First-principles data

With DFT-r2SCAN, we obtain for PbB2H8 (space group No. 164) a net magnetic moment of 0.00 μB/atom.

Calculations on PtCs2P2 (space group No. 63) with DFT-PBE yield a density of 5.23 g/cm³ and a cohesive energy of 3.35 eV/atom.

Calculations on fcc Al with DFT-PBE (remark: doubtful) yield a density of states within about 0.4 eV of the Fermi level of 0.375 states/eV per atom, a shear modulus (Hill average) of 27.05 GPa, a Young's modulus (Hill average) of 72.62 GPa, an elastic constant C11 of 99.75 GPa, an elastic constant C12 of 65.09 GPa and a Poisson's ratio (Hill average) of 0.342. Experimentally, Al (Fm-3m) has a shear modulus of 25 GPa, a Young's modulus of 70 GPa (thin rod), a C11 of 107 GPa (fcc, single crystal), a C12 of 62 GPa (fcc, single crystal, 298 K) and a Poisson's ratio of 0.334.

Calculations on a neutral O vacancy (V_{O}) (site 4 of 5) in ordered Mg0.4Zn0.6O (space group No. 160) (supercell of 30 atoms) with DFT-r2SCAN yield a calculated widest gap near the Fermi level of 1.606 eV and a calculated gap between filled and empty levels of 1.606 eV. In experiments on Mg0.4Zn0.6O (alloy, wurtzite, P63mc), the optical gap is 4.35 eV (film, 298 K, direct-gap plot, excitonic edge, barrier layer, optical transmittance).

With DFT-r2SCAN, we obtain for Ga8NiSc2 (space group No. 123) a density of 6.56 g/cm³, an energy above competing phases of -4 meV/atom, a cohesive energy of 3.71 eV/atom and a states at Fermi level of 0.29 per eV per atom.

Calculations on BSBr (space group No. 9) with DFT-HSE06 yield a calculated least direct gap of 3.43 eV.

With r²SCAN+U, we obtain for MoFe2K2O5 (space group No. 5) a calculated least direct gap of 1.69 eV.

Calculations on MnCu4S4 (space group No. 121) with DFT-r2SCAN yield a formation energy of -0.45 eV/atom.